Calculated properties

r²SCAN+rVV10 gives kermesite (Sb2OS2) (P-1) a rms displacement along one axis at 298 K (Sb) of 0.115 Å, a rms displacement along one axis at 298 K (O) of 0.122 Å and a rms displacement along one axis at 298 K (S) of 0.118 Å. r²SCAN with spin–orbit coupling gives BaAg₂SnSe₂S₂ (C2) a valence spin splitting of 0.00 meV, a conduction spin splitting of 0.00 meV and a conduction spin splitting coefficient α of 0.09 eV Å. r²SCAN+rVV10 gives the tetragonal InGaSb₂(112) [zincblende (110)]/tetragonal CdZnTe₂(100) [zincblende (110)] heterojunction, fit 3 (remark: not checked against measurements) a valence offset (film less substrate) of 0.66 eV and a conduction offset (film less substrate) of -0.60 eV. HSE06 gives In₄PN₂Sb (P-4m2) a lowest optical phonon at the zone centre (negative if imaginary) of 38.00 cm⁻¹. HSE06, with r²SCAN's spin-orbit correction gives LaSeI (Pmmn) (wavelength: 193, thickness: 2000, diameter: 50, bias: 3, gap: HSE06, bands: semilocal) a calculated band gap in the photodiode of 3.42 eV. r2SCAN gives the (10-10) surface plane of D019 WIr₃ (slab thickness = 19.0 Å) (remark: doubtful) a density of states within about 0.2 eV of the Fermi level of 0.623 states/eV per atom. r2SCAN gives the 193Ir Mössbauer spectrum of intermetallic IrAu₂Sn₆ (Immm) an isomer shift against Ir metal (Ir) of -0.64 mm/s. MACE-MPA-0 (machine-learned potential) gives vacancy-ordered double perovskite Rb2SnCl6 (Fm-3m) (+2% uniaxial strain along [001]) an energy relative to the unstrained cell of 0.379 meV/atom and a uniaxial stress, positive in tension of 0.202 GPa. r²SCAN+U+rVV10 gives C₃H₃MnNaO₆ (P2₁3) a mean electron mass of 23.00 electron masses. r2SCAN gives CuBSeS (Cc) a Frohlich mass (hole) of 0.54 m_e and a Frohlich mass (electron) of 0.45 m_e. r2SCAN gives the (110) surface of Rb2Ag(SCN)3 (P21/c) (ending in half a plane of Ag over Ag) an outer atoms move out from slab middle (Ag) of -0.74 Å. HSE06 gives Cl on Te's site next to a vacancy of Zn in ZnTe (F-43m) (remark: shallow levels aren't counted) a highest stable charge of 1 e and a lowest stable charge of -1 e.